Task: estimate the r2SCAN meta-GGA result for orthorhombic Ca2Pd2Ag (Immm, #71).
Answer: CIELAB lightness L* 76, CIELAB a* -3, CIELAB b* 4 and colour coordinate C* (CIELAB) 5

Q: What does r2SCAN meta-GGA give for Chevrel phase LiMo6Se8 (R-3)?
A: The CIELAB lightness L* is 70, the CIELAB a* is -1, the CIELAB b* is 4 and the colour coordinate C* (CIELAB) is 4.

Task: estimate the r2SCAN meta-GGA result for SrIr6SiSb3 (P-6m2).
Answer: CIELAB lightness L* 76, CIELAB a* 2, CIELAB b* -2 and colour coordinate C* (CIELAB) 3

Q: What does r2SCAN meta-GGA give for tetragonal Ca2Ni4InGe3 (P-4m2, #115)?
A: The CIELAB lightness L* is 80, the CIELAB a* is 0.00, the CIELAB b* is 11 and the colour coordinate C* (CIELAB) is 11.

Q: What does r2SCAN meta-GGA give for rhombohedral Sc2Au4ZnAl (R-3m, #166)?
A: The CIELAB lightness L* is 79, the CIELAB a* is 5, the CIELAB b* is 17 and the colour coordinate C* (CIELAB) is 17.

Q: What does r2SCAN meta-GGA give for orthorhombic GaZr6N4 (Cmcm, #63)?
A: The CIELAB lightness L* is 77, the CIELAB a* is 4, the CIELAB b* is 1 and the colour coordinate C* (CIELAB) is 4.

Task: estimate the r2SCAN meta-GGA result for orthorhombic LaRhAl4 (Pmma, #51).
Answer: CIELAB lightness L* 81, CIELAB a* 0.00, CIELAB b* 1 and colour coordinate C* (CIELAB) 1

Q: What does r2SCAN meta-GGA give for orthorhombic BaCa2Pt (Cmcm, #63)?
A: The CIELAB lightness L* is 78, the CIELAB a* is -2, the CIELAB b* is 14 and the colour coordinate C* (CIELAB) is 15.

Q: What does r2SCAN meta-GGA give for orthorhombic CaRh5As2 (Immm, #71)?
A: The CIELAB lightness L* is 80, the CIELAB a* is -2, the CIELAB b* is 3 and the colour coordinate C* (CIELAB) is 3.

Task: estimate the r2SCAN meta-GGA result for orthorhombic Pd2Cu2Au7 (Immm, #71).
Answer: CIELAB lightness L* 81, CIELAB a* 0.00, CIELAB b* 5 and colour coordinate C* (CIELAB) 5

Task: estimate the r2SCAN meta-GGA result for tetragonal HfTi2InN (P4/mmm, #123).
Answer: CIELAB lightness L* 77, CIELAB a* -7, CIELAB b* -1 and colour coordinate C* (CIELAB) 7

Q: What does r2SCAN meta-GGA give for tetragonal La2NiPdC (P4/mmm, #123)?
A: The CIELAB lightness L* is 78, the CIELAB a* is -4, the CIELAB b* is 7 and the colour coordinate C* (CIELAB) is 8.